PBEsol predicts that tetragonal Co1 Pt2 W1 (space group I4/mmm, #139) has a unit cell volume (8 atoms) of 110.7 Å³ and a volume per atom of 13.83 Å³.

SevenNet-l3i5 (machine-learned potential) gives PbZn3Se2Te2 (space group Pm) a volume of the conventional unit cell of 473.1 Å³ and a number of formula units Z of 2.

r²SCAN predicts that orthorhombic As1 Cu1 Na2 (space group Cmcm, #63) has a cell volume (16 atoms) of 331.5 Å³.

r²SCAN gives hexagonal Er1 In1 Ir2 (space group P6_3/mmc, #194) a cell volume V of 155.2 Å³ and a number of formula units Z of 2.

PBEsol gives tetragonal Au1 Ba1 Sn3 (space group I4mm, #107) a volume of the unit cell (Z = 2) of 277.5 Å³.

SevenNet-l3i5+D3(BJ) (machine-learned potential) predicts that cubic O6 Os1 Rb2 Sr1 (space group Fm-3m, #225) has a volume of the conventional unit cell of 660.4 Å³ and a number of formula units Z of 4.

SevenNet-0 (machine-learned potential) predicts that cubic Cl6 Sn1 Sr1 (space group Fm-3m, #225) has a volume of the unit cell of 1249 Å³ and a number of atoms in the cell of 32.

r²SCAN gives tetragonal Ca2 La1 N1 Sb1 (space group P4/mmm, #123) a volume of the conventional unit cell (Z = 1) of 120.4 Å³.

r²SCAN predicts that orthorhombic yttrium monoaluminate (YAlO3) (space group Imma, #74) has a unit cell volume (20 atoms) of 202.2 Å³ and a volume per atom of 10.11 Å³.

r²SCAN+rVV10 predicts that tetragonal Ba1 Mn2 Sb2 (space group I4/mmm, #139) has a cell volume of 275.8 Å³ and a number of atoms in the cell of 10.

PET-OMat-S (machine-learned potential) predicts that tetragonal Al2 Se1 Sn1 (space group I-42d, #122) has a volume of the unit cell (16 atoms) of 443.1 Å³ and a volume per atom of 27.70 Å³.

N12 gives trigonal Cd3 S1 Sn1 Te3 (space group P3m1, #156) a volume of the conventional unit cell of 267.3 Å³, a number of formula units Z of 1 and a volume per atom of 33.42 Å³.

r²SCAN gives LaPt (space group Pnma) a volume of the conventional unit cell of 404.5 Å³, a number of formula units Z of 8 and a volume per atom of 25.28 Å³.

PBE gives Co2AgTi (space group P-6m2) a unit cell volume of 56.05 Å³ and a number of atoms in the cell of 4.

optB88-vdW gives NbSiSe (space group P4/nmm) a unit cell volume of 114.4 Å³, a number of formula units Z of 2 and a volume per atom of 19.07 Å³.

HSE06+D3 gives beta-gallium monoselenide a volume of the unit cell of 189.4 Å³ and a number of formula units Z of 4.

PBEsol+SOC gives tetragonal Hf1 Ir1 (space group P4/mmm, #123) a cell volume V (Z = 1) of 33.88 Å³.

r²SCAN predicts that monoclinic Bi1 I1 O2 Yb1 (space group P2_1/m, #11) has a unit cell volume of 228.8 Å³ and a number of formula units Z of 2.

r²SCAN gives cubic Ce3 Ga1 N1 (space group Pm-3m, #221) a volume of the unit cell (Z = 1) of 116.1 Å³.

r²SCAN+U+rVV10 gives monoclinic Mn1 O4 V1 (space group C2/m, #12) a volume of the conventional unit cell of 285.1 Å³ and a number of formula units Z of 4.

r²SCAN gives YAu2 (space group I4/mmm) a volume of the unit cell of 125.4 Å³ and a number of atoms in the cell of 6.

r²SCAN+rVV10 gives tetragonal Bi1 I1 O2 Zn1 (space group P4mm, #99) a unit-cell volume (Z = 1) of 102.0 Å³.

PBEsol gives orthorhombic Ag4 Zn1 (space group Immm, #71) a cell volume (Z = 2) of 161.3 Å³.

rev-vdW-DF2 predicts that ZnWS4 (space group C2/c) has a unit cell volume of 523.0 Å³ and a number of formula units Z of 4.

PET-OMAD-S (machine-learned potential) predicts that tetragonal Ge1 Se4 Sn1 (space group P-42c, #112) has a conventional cell volume of 335.7 Å³ and a number of formula units Z of 2.

r²SCAN gives monoclinic F5 Lu1 Ni1 (space group C2/c, #15) a unit cell volume (28 atoms) of 387.2 Å³.

r²SCAN predicts that hexagonal Al3 Co1 Y3 Zn2 (space group P-62m, #189) has a volume of the unit cell (9 atoms) of 175.1 Å³.

r²SCAN predicts that monoclinic Ga1 In3 N4 (space group Cm, #8) has a unit-cell volume of 231.5 Å³ and a number of formula units Z of 2.

WC predicts that hexagonal Al1 N1 Ti2 (space group P6_3/mmc, #194) has a unit cell volume (8 atoms) of 103.3 Å³.

SevenNet-0 (machine-learned potential) gives monoclinic Hf3 O8 Sn1 (space group C2/m, #12) a volume of the conventional unit cell of 304.9 Å³, a number of formula units Z of 2 and a volume per atom of 12.70 Å³.

PET-OMat-S+D3(BJ) (machine-learned potential) predicts that roterbärite (CuPdBiSe3) (remark: doubtful: it relaxed to a cell whose proportions differ from the given one's by over 8%) has a volume of the unit cell of 529.1 Å³ and a number of atoms in the cell of 24.

r²SCAN gives cubic H6 Mg2 Ru1 (space group Fm-3m, #225) a cell volume of 286.6 Å³ and a number of formula units Z of 4.